First-principles data

| Compound | Method | Remark | Result |
|---|---|---|---|
| InAs(100)/ZnSnSb2(100), fit 3 | HSE06 | not checked against measurements | valence-band offset (InAs minus ZnSnSb2) -0.67 eV; conduction-band offset (InAs minus ZnSnSb2) -0.75 eV |
| P21/c NdSe2(100) on Pm-3m SrTiO3(100) | r²SCAN+rVV10 with HSE06 band edges | 4f levels left out | valence-band offset (NdSe2 minus SrTiO3) 2.54 eV; conduction-band offset (NdSe2 minus SrTiO3) -0.350 eV |
| I41/amd TiO2(112) on Cm AlGa3N4(010) [wurtzite (11-20)] | r²SCAN+rVV10 with HSE06 band edges | - | valence-band offset (TiO2 minus AlGa3N4) -1.03 eV; conduction-band offset (TiO2 minus AlGa3N4) -1.17 eV |
| BaSe(100)/GaP(100) | r²SCAN+rVV10 with HSE06 band edges | - | valence-band offset (BaSe minus GaP) -1.45 eV; conduction-band offset (BaSe minus GaP) -0.991 eV |
| hexagonal BN(0001)/BiNbO4(110) | r²SCAN+rVV10 with HSE06 band edges | - | valence-band offset (BN minus BiNbO4) 0.94 eV; conduction-band offset (BN minus BiNbO4) 2.32 eV |
| AgI(110)/Sb2Se3(100) | r²SCAN+rVV10 with HSE06 band edges | - | valence-band offset (AgI minus Sb2Se3) -0.0830 eV; conduction-band offset (AgI minus Sb2Se3) 0.852 eV |
| Pmn21 Cu2CdSiSe4(010) on Pnma YF3(101) | r²SCAN+rVV10 with HSE06 band edges | - | valence-band offset (Cu2CdSiSe4 minus YF3) 5.29 eV; conduction-band offset (Cu2CdSiSe4 minus YF3) -3.45 eV |
| BaMg2Sb2(0001)/Ca5P3O12F(0001) | r²SCAN+rVV10 with HSE06 band edges | - | valence-band offset (BaMg2Sb2 minus Ca5P3O12F) 4.44 eV; conduction-band offset (BaMg2Sb2 minus Ca5P3O12F) -1.94 eV |
| GaP(110)/ZnAl2O4(110) | r²SCAN+rVV10 with HSE06 band edges | - | valence-band offset (GaP minus ZnAl2O4) 2.99 eV; conduction-band offset (GaP minus ZnAl2O4) -0.83 eV |
| PbSe(111)/Li2PdO2(001) | r²SCAN+rVV10 with HSE06 band edges | - | valence-band offset (PbSe minus Li2PdO2) 1.40 eV |
| CaSe(100)/CdGeAs2(100) | r²SCAN+rVV10 with HSE06 band edges | - | valence-band offset (CaSe minus CdGeAs2) -1.14 eV; conduction-band offset (CaSe minus CdGeAs2) 1.25 eV |
| CaF2(110)/XeF2(110) | r²SCAN+rVV10 with HSE06 band edges | - | valence-band offset (CaF2 minus XeF2) -0.623 eV; conduction-band offset (CaF2 minus XeF2) 4.99 eV |
| Pnnm PtO2(110) on F-43m InSb(110) | r²SCAN+rVV10 with HSE06 band edges | - | valence-band offset (PtO2 minus InSb) -1.13 eV; conduction-band offset (PtO2 minus InSb) 0.90 eV |
| KCl(100)/tetragonal PbTiO3(100) | r²SCAN+rVV10 with HSE06 band edges | - | valence-band offset (KCl minus PbTiO3) -1.53 eV; conduction-band offset (KCl minus PbTiO3) 2.21 eV |
| F-43m InP(100) on P-4m2 InGaP2(001) [zincblende (100)], fit 4 | r²SCAN+rVV10 with dielectric-dependent hybrid r²SCAN band edges | not checked against measurements | valence-band offset (InP minus InGaP2) -0.03 eV; conduction-band offset (InP minus InGaP2) -0.39 eV |
| CuInTe2(110)/CdSnAs2(110) | r²SCAN+rVV10 with HSE06 band edges | not checked against measurements | valence-band offset (CuInTe2 minus CdSnAs2) 0.06 eV; conduction-band offset (CuInTe2 minus CdSnAs2) 0.70 eV |
| P42/nmc ZrO2(001) on Fd-3m MgSc2S4(110) | r²SCAN+rVV10 with HSE06 band edges | - | valence-band offset (ZrO2 minus MgSc2S4) -2.86 eV; conduction-band offset (ZrO2 minus MgSc2S4) 0.221 eV |
| P2/c GdTaO4(010) on Fd-3m Ge(111) | r²SCAN+rVV10 with HSE06 band edges | 4f levels left out | valence-band offset (GdTaO4 minus Ge) -4.56 eV; conduction-band offset (GdTaO4 minus Ge) 0.371 eV |
| Bi4Si3O12(110)/MgTiO3(10-14) | r²SCAN+rVV10 with HSE06 band edges | - | valence-band offset (Bi4Si3O12 minus MgTiO3) 1.14 eV; conduction-band offset (Bi4Si3O12 minus MgTiO3) 0.710 eV |
| TiO2(110) [P42/mnm]/PtO2(010) | r²SCAN+rVV10 with HSE06 band edges | - | valence-band offset (TiO2 minus PtO2) -0.694 eV; conduction-band offset (TiO2 minus PtO2) 0.567 eV |
| SrF2(110)/YSF(10-10), fit 2 | r²SCAN+rVV10 with HSE06 band edges | - | valence-band offset (SrF2 minus YSF) -2.80 eV; conduction-band offset (SrF2 minus YSF) 2.74 eV |
| Pn-3m SiC2N4(110) on R-3c AlF3(10-14), fit 2 | r²SCAN+rVV10 with HSE06 band edges | - | valence-band offset (SiC2N4 minus AlF3) 4.81 eV; conduction-band offset (SiC2N4 minus AlF3) -0.372 eV |
| Ba3As2O8(01-12)/cubic La2O3(110) | r²SCAN+rVV10 with HSE06 band edges | - | valence-band offset (Ba3As2O8 minus La2O3) -1.30 eV; conduction-band offset (Ba3As2O8 minus La2O3) 0.05 eV |
| SrF2(111)/BeS(100), fit 3 | r²SCAN+rVV10 with HSE06 band edges | - | valence-band offset (SrF2 minus BeS) -4.73 eV; conduction-band offset (SrF2 minus BeS) 0.267 eV |
| cubic PbTiO3(100)/CdTe(110) | r²SCAN+rVV10 with HSE06 band edges | - | valence-band offset (PbTiO3 minus CdTe) -1.50 eV; conduction-band offset (PbTiO3 minus CdTe) -0.0886 eV |
| PbI2(0001) [4H polytype]/WSe2(0001) | r²SCAN+rVV10 with HSE06 band edges | - | valence-band offset (PbI2 minus WSe2) -1.35 eV; conduction-band offset (PbI2 minus WSe2) -0.563 eV |
| AlInN2(100) [wurtzite (11-20)]/InGa3N4(010) [wurtzite (11-20)] | r²SCAN+rVV10 with HSE06 band edges | - | valence-band offset (AlInN2 minus InGa3N4) -0.31 eV; conduction-band offset (AlInN2 minus InGa3N4) 0.02 eV |
| BaMg2As2(10-11)/BeSiN2(100) | r²SCAN+rVV10 with HSE06 band edges | - | valence-band offset (BaMg2As2 minus BeSiN2) 1.91 eV; conduction-band offset (BaMg2As2 minus BeSiN2) -3.02 eV |
| AlGaN2(100) [wurtzite (11-20)]/hexagonal CuAlO2(11-20) | r²SCAN+rVV10 with HSE06 band edges | - | valence-band offset (AlGaN2 minus CuAlO2) -0.53 eV; conduction-band offset (AlGaN2 minus CuAlO2) 0.35 eV |
| CaIn2P2(0001)/La2TiO5(001) | r²SCAN+rVV10 with HSE06 band edges | - | valence-band offset (CaIn2P2 minus La2TiO5) 2.79 eV; conduction-band offset (CaIn2P2 minus La2TiO5) -1.16 eV |
| Pmn21 Cu2HgSiSe4(110) on P63mc ZnO(10-10) | r²SCAN+rVV10 with HSE06 band edges | - | valence-band offset (Cu2HgSiSe4 minus ZnO) 1.88 eV; conduction-band offset (Cu2HgSiSe4 minus ZnO) 0.40 eV |
| orthorhombic perovskite BaTiO3(100)/Sr3Sn2O7(100) | r²SCAN+rVV10 with HSE06 band edges | - | valence-band offset (BaTiO3 minus Sr3Sn2O7) 0.33 eV; conduction-band offset (BaTiO3 minus Sr3Sn2O7) -0.28 eV |